Nb2Ta2Ti4W (P-1); DFT-r2SCAN; ε2^inter(0.5 eV): 124; ε2^inter(0.75 eV): 79; ε2^inter(1 eV): 52; ε2^inter(1.25 eV): 33; ε2^inter(1.5 eV): 22; ε2^inter(2 eV): 14
NP3S4Y8 (R-3m); DFT-r2SCAN; ε2^inter(3 eV): 3.9; ε2^inter(5 eV): 6.6
AlB2-type B2Sc (P6/mmm); DFT-r2SCAN; ε2^inter(0.5 eV): 0.00; ε2^inter(0.75 eV): 0.00; ε2^inter(1 eV): 0.12; ε2^inter(1.25 eV): 1.1; ε2^inter(1.5 eV): 2.6; ε2^inter(2 eV): 7.4
Ge2Pd5 (C2/c); DFT-r2SCAN; ε2^inter(0.5 eV): 87; ε2^inter(0.75 eV): 52; ε2^inter(1 eV): 41; ε2^inter(1.25 eV): 34; ε2^inter(1.5 eV): 25; ε2^inter(2 eV): 18
Ca2Cu17 (R-3m); DFT-r2SCAN; ε2^inter(0.5 eV): 91; ε2^inter(0.75 eV): 47; ε2^inter(1 eV): 38; ε2^inter(1.25 eV): 16; ε2^inter(1.5 eV): 9.2; ε2^inter(2 eV): 8.7
AlFePt2 (Pmmn); DFT-r2SCAN; ε2^inter(3 eV): 14; ε2^inter(5 eV): 7.8
BaSr2CaPt (P4/mmm); DFT-r2SCAN; ε2^inter(3 eV): 5.4; ε2^inter(5 eV): 1.9
NiPdPt2 (P4/mmm); DFT-r2SCAN; ε2^inter(3 eV): 11; ε2^inter(5 eV): 4.8
PrZn2 (Imma); DFT-r2SCAN; ε2^inter(3 eV): 11; ε2^inter(5 eV): 7.3
GaSr6Zn5 (Cmmm); DFT-r2SCAN; ε2^inter(3 eV): 3.8; ε2^inter(5 eV): 5.1
Hf2IrSi2 (Immm); DFT-r2SCAN; ε2^inter(0.5 eV): 43; ε2^inter(0.75 eV): 34; ε2^inter(1 eV): 35; ε2^inter(1.25 eV): 31; ε2^inter(1.5 eV): 24; ε2^inter(2 eV): 16
Ba2Sn3Zn (Fmmm); DFT-r2SCAN; ε2^inter(3 eV): 12; ε2^inter(5 eV): 6.3
Ga3MgSc (Cmcm); DFT-r2SCAN; ε2^inter(0.5 eV): 68; ε2^inter(0.75 eV): 62; ε2^inter(1 eV): 49; ε2^inter(1.25 eV): 35; ε2^inter(1.5 eV): 31; ε2^inter(2 eV): 26
RhW2 (I4/mmm); DFT-r2SCAN; ε2^inter(0.5 eV): 27; ε2^inter(0.75 eV): 32; ε2^inter(1 eV): 38; ε2^inter(1.25 eV): 41; ε2^inter(1.5 eV): 55; ε2^inter(2 eV): 33
CoFeLaP2 (I-4m2); DFT-r2SCAN; ε2^inter(3 eV): 8.4; ε2^inter(5 eV): 11
AlNi2Ta (P63/mmc); DFT-r2SCAN; ε2^inter(3 eV): 22; ε2^inter(5 eV): 12
Al2Sc3Zr (P4/mmm); DFT-r2SCAN; ε2^inter(3 eV): 14; ε2^inter(5 eV): 5.5
Al2Au2Dy (P4/nmm); DFT-r2SCAN; ε2^inter(3 eV): 8.8; ε2^inter(5 eV): 7.6
OsSc3Zn2 (Cmmm); DFT-r2SCAN; ε2^inter(3 eV): 14; ε2^inter(5 eV): 9.6
B2Hf3Ru5 (P4/mbm); DFT-r2SCAN; ε2^inter(0.5 eV): 38; ε2^inter(0.75 eV): 40; ε2^inter(1 eV): 21; ε2^inter(1.25 eV): 17; ε2^inter(1.5 eV): 13; ε2^inter(2 eV): 18
Co2PdZr3 (P4/mmm); DFT-r2SCAN; ε2^inter(3 eV): 16; ε2^inter(5 eV): 12
Fe2O9RuSr3 (P-3m1); r2SCAN+U; ε2^inter(0.5 eV): 12; ε2^inter(0.75 eV): 11; ε2^inter(1 eV): 4.6; ε2^inter(1.25 eV): 3.9; ε2^inter(1.5 eV): 3.2; ε2^inter(2 eV): 2.3
Ca2IrNiSn4 (Amm2); DFT-r2SCAN; ε2^inter(3 eV): 14; ε2^inter(5 eV): 8.5
B2HfNb2Ru5 (Cmmm); DFT-r2SCAN; ε2^inter(0.5 eV): 13; ε2^inter(0.75 eV): 8.3; ε2^inter(1 eV): 12; ε2^inter(1.25 eV): 19; ε2^inter(1.5 eV): 23; ε2^inter(2 eV): 33
CMgRh3 (Pm-3m); DFT-r2SCAN; ε2^inter(3 eV): 14; ε2^inter(5 eV): 5.7
CuIn2Pd4Sr (R-3m); DFT-r2SCAN; ε2^inter(0.5 eV): 55; ε2^inter(0.75 eV): 26; ε2^inter(1 eV): 12; ε2^inter(1.25 eV): 13; ε2^inter(1.5 eV): 13; ε2^inter(2 eV): 9.7
Cu4ScTe4 (I-42m); DFT-r2SCAN; ε2^inter(0.5 eV): 13; ε2^inter(0.75 eV): 3.8; ε2^inter(1 eV): 2.0; ε2^inter(1.25 eV): 1.1; ε2^inter(1.5 eV): 0.72; ε2^inter(2 eV): 0.96
CaNbRu2 (P4/mmm); DFT-r2SCAN; ε2^inter(0.5 eV): 33; ε2^inter(0.75 eV): 26; ε2^inter(1 eV): 24; ε2^inter(1.25 eV): 26; ε2^inter(1.5 eV): 22; ε2^inter(2 eV): 23
Mg2SnZn2 (Cmmm); DFT-r2SCAN; ε2^inter(0.5 eV): 72; ε2^inter(0.75 eV): 37; ε2^inter(1 eV): 26; ε2^inter(1.25 eV): 20; ε2^inter(1.5 eV): 20; ε2^inter(2 eV): 27
Au2BaZn5 (Immm); DFT-r2SCAN; ε2^inter(3 eV): 6.2; ε2^inter(5 eV): 5.2
TmRh2Ge2 (I4/mmm); DFT-r2SCAN; ε2^inter(3 eV): 9.5; ε2^inter(5 eV): 8.0
Sr3CaPd (C2/m); DFT-r2SCAN; ε2^inter(0.5 eV): 70; ε2^inter(0.75 eV): 38; ε2^inter(1 eV): 29; ε2^inter(1.25 eV): 20; ε2^inter(1.5 eV): 13; ε2^inter(2 eV): 5.3